First-principles data

Within r2SCAN+rVV10 shifted to the HSE06 gap, Al2K2Sb3 in P21/c, No. 14 is found to have an index of refraction along c at a wavelength of 589 nm of 3.12, a refractive index at 589 nm for light polarized along a of 3.50 and a refractive index nb at 589 nm of 3.71. Within r²SCAN, NbSc3N4 in Cmmm, No. 65 is found to have a light transmittance τv of a 10 nm layer of 76 %, a hyperbolic spectral bandwidth Δ(ħω) of 0.00 eV and a mean ε2 over 800–2500 nm (interband only, no Drude term) of 4.4. Within r2SCAN+rVV10, TiN(001) bonded to FeB-type TiB(101) is found to have a W_sep of 2.48 J/m^2, an adhesion work (no more than twice the surface energy of the metal) of 2.48 J/m^2, a wetting angle θ of 67 deg and a metal–substrate distance of 1.92 angstrom. Within r²SCAN, Pd2SmAs2 in I4/mmm, No. 139 is found to have an arsenic electric field gradient (Vzz) of 14.5 ×10²¹ V/m², a (Vxx − Vyy)/Vzz at the As site of 0.00, an abs(CQ) for As of 109 MHz and a highest pure quadrupole resonance frequency of arsenic of 54.4 MHz. RhCuSr3O6 in C2/c, No. 15 was studied in r2SCAN shifted to the HSE06 gap, where its n(589 nm) at 43° from the a axis equals 0.75, its refractive index nb at 589 nm equals 1.80 and its n at 589 nm along the indicatrix axis 41° from the crystallographic c axis equals 1.98. Mg2Co3Sn in R-3m was studied in r²SCAN, where its unscreened Drude plasma frequency ħω_p equals 4.26 eV, its lowest plasmon energy ħω_pl equals 15.35 eV, its quasi-static Q_LSPR (−ε1/ε2) at 633 nm equals 0.17, its fraction of incident sunlight absorbed by an opaque specimen equals 40 %, its light transmittance τv of a 10 nm layer equals 25 % and its hyperbolic spectral bandwidth Δ(ħω) equals 0.00 eV. Within r2SCAN with HSE06 band edges, a native Nb interstitial in Wadsley–Roth Nb9O25P in I-4, No. 82 (remark: further charges may be stable; By its imaginary polar vibration the perfect crystal would distort at 0 K, and these numbers are for the undistorted form) is found to have a N_unpaired (q = +5) of 0.00 and a N_unpaired (q = +4) of 1. Within r²SCAN, Co2RuGaC in P4/mmm is found to have a cobalt electric field gradient (Vzz) of -4.21 ×10²¹ V/m², a (Vxx − Vyy)/Vzz at the Co site of 0.54, an abs(CQ) for Co of 42.7 MHz, a highest pure quadrupole resonance frequency of cobalt of 8.88 MHz, a ruthenium electric field gradient (Vzz) of -9.27 ×10²¹ V/m² and a (Vxx − Vyy)/Vzz at the Ru site of 0.00. Within PET-MAD-S 1.6 (machine-learned potential), YTlSTe in R3m is found to have a C44 of 8.68 GPa, a Poisson's ratio (Voigt–Reuss–Hill average) of 0.289, a polycrystalline longitudinal sound velocity of 2.853 km s⁻¹, a transverse sound velocity vt of the polycrystalline aggregate of 1.554 km s⁻¹ and an elastic Debye temperature θD of 164.5 K. AlRu3Sc2 in Cmmm, No. 65 was studied in r²SCAN, where its volume per atom equals 15 Å³/atom. Within r2SCAN+SOC, InCo8Hf3 in P3m1, No. 156 is found to have a spin magnetisation of 0.74 T. stannite SnBeCu2S4 was studied in r²SCAN, where its elastic constant C11 equals 114 GPa, its elastic constant C12 equals 70.2 GPa, its elastic constant C13 equals 65.5 GPa, its elastic constant C33 equals 114 GPa, its elastic constant C44 equals 49.4 GPa and its elastic constant C66 equals 53.1 GPa. Ir2RhNi2 in Cmcm, No. 63 was studied in r²SCAN, where its formation energy from the elements equals 0.1 eV atom⁻¹. Within DD-RSH-CAM, La3Si6N11 in P4bm, No. 100 is found to have a bandgap calculated with the DD-RSH-CAM functional of 4.89 eV. CaAg6Sn6 in Immm was studied in r²SCAN, where its Ag–Sn nearest-neighbor distance equals 2.93 angstrom, its first-neighbor distance r(Sn–Sn) equals 2.94 angstrom and its Ca–Sn nearest-neighbor distance equals 3.33 angstrom. Zr4Ir2Co in R-3m (at 8 GPa) was studied in PBEsol+DMFT, where its largest long-lived d-shell local moment in the paramagnetic state equals 0.661 μ_B, its largest equal-time local magnetic moment of any d shell equals 1.550 μ_B and its m*/m_band equals 1.492. As measured, Te (P3121) has a thermal conductivity of 2 W/(m K) (298 K, approximate value). trigonal Te in P3121 was studied in Boltzmann equation in r2SCAN+rVV10, where its off-diagonal share of the lattice thermal conductivity at room temperature from r2SCAN Boltzmann transport equals 2.61 %, its r2SCAN Boltzmann-transport lattice thermal conductivity anisotropy (highest/lowest direction) at room temperature equals 2.11, its smallest eigenvalue of the κL tensor at room temperature (r2SCAN-BTE) equals 1.18 W m⁻¹ K⁻¹, its mean ratio of phonon line width to phonon frequency at room temperature (DFT-BTE, r2SCAN) equals 2.13 % and its mean κ_lat at room temperature obtained by solving the phonon Boltzmann equation with r2SCAN force constants equals 1.62 W m⁻¹ K⁻¹. Within r2SCAN shifted to the HSE06 gap, Np3Ba4LiO12 in Im-3m, No. 229 is found to have a direct-transition absorption onset at α = 10 × 10⁴ cm⁻¹ of 3.25 eV, a linear absorption coefficient (direct transitions, 589 nm) of 0.00 per μm and an ideal solar cell efficiency η (thickness L = 0.5 μm, direct absorption) of 3.9 %. Sr2GaCmO5 in Fmmm was studied in r²SCAN, where its ΔE_hull equals 11 meV/atom, its cohesive energy (E_coh) equals 5.63 eV atom⁻¹, its crystallographic density Dx equals 7.45 g cm⁻³, its M_tot equals 0.00 μB per formula unit and its energy of formation including the spin-orbit interaction equals -2.912 eV atom⁻¹. Within r2SCAN+rVV10 and r2SCAN, Cs2P2S6 in Immm, No. 71 is found to have an effective longitudinal optical phonon frequency of 22 meV. AlPdLa2 in P4/mmm, No. 123 was studied in r²SCAN, where its average QTAIM charge of La equals 1.23 e, its average QTAIM charge of Pd equals -1.39 e and its average QTAIM charge of Al equals -1.07 e. Within r2SCAN+rVV10, Fm-3m VN(100) on P-6m2 WC(10-10) is found to have a W_sep of 4.10 J/m^2, a minimum atom–atom distance between film and substrate of 2.14 angstrom and a Φ(VN) − Φ(WC) of -1.71 eV. Within r2SCAN+rVV10, spinel MgLu2Se4 (600 K) is found to have a phononic part of the thermal conductivity of 2.6 W m⁻¹ K⁻¹, a κL (isotopically pure) of 2.6 W m⁻¹ K⁻¹, a lattice thermal conductivity at a grain size of 100 nm of 1.6 W m⁻¹ K⁻¹, a thermal diffusivity α (lattice only) of 1.7 mm²/s, an isochoric volumetric heat capacity of 1.54 MJ/(m³ K) and a heat-capacity-weighted mean anharmonic linewidth relative to frequency (%) of 3.0. MnInVF6 in C2 was studied in r2SCAN+U shifted to the HSE06 gap, where its n at 589 nm along the indicatrix axis 43° from the crystallographic c axis equals 1.61, its refractive index nb at 589 nm equals 1.65 and its n(589 nm) at 43° from the a axis equals 1.66. Within vdW-DF2, Bi3Pb2K4Sb in Cm, No. 8 is found to have a near-Fermi-level density of states (DOS, window half-width ≈ 0.4 eV) of 0.796 states/eV per atom and an alloy formation enthalpy from the Ibam parent compounds K2PbSb2 and K2PbBi2 of 0.279 meV/atom. NiCu2GeO4 in P2/m, No. 10 was studied in r2SCAN+U shifted to the HSE06 gap, where its refractive index extrapolated to infinite wavelength equals 2.25, its high-frequency dielectric constant ε∞ equals 5.05, its index of refraction at 589 nm equals 2.36, its birefringence Δn at long wavelengths equals 0.242, its Δn at 589 nm equals 0.318 and its direct-transition absorption onset at α = 1 × 10⁴ cm⁻¹ equals 3.29 eV. PtMnS4 in P2/m was studied in GGA-PBEsol (remark: not the ground state), where its highest spin magnetic moment among all atomic sites equals 2.877 μ_B. Al5Cu3Pt2 in P4/mmm, No. 123 (uniaxial strain ε = +3.6% along [110]) was studied in MACE-MPA-0 (machine-learned potential), where its volume per atom equals 14 Å³/atom. RuRb3Cl7 in P4/mbm, No. 127 was studied in r2SCAN+rVV10, where its calculated minimum direct energy gap equals 0.46 eV. Within HSE, CsRbK2Cl4 in P2/m (remark: doubtful) is found to have a hole effective mass mh* harmonically averaged over directions of 1.942 m_0. Ru3LaBa4O12 in C2/m, No. 12 was studied in r2SCAN shifted to the HSE06 gap, where its refractive index nb at 589 nm equals 2.38, its refractive index at 589 nm for light polarized along a equals 2.35 and its refractive index at 589 nm normal to the ab plane equals 3.47. Mo2WSe6 in P3m1, No. 156 was studied in r2SCAN+rVV10 and r2SCAN, where its αe equals 0.024, its electron polaron binding energy equals 0.87 meV, its conduction-band polaron mass equals 0.64 m_0, its Frohlich coupling strength for holes equals 0.031, its binding energy of the hole polaron equals 1.1 meV and its polaron effective mass mp* (holes) equals 1.0 m_0.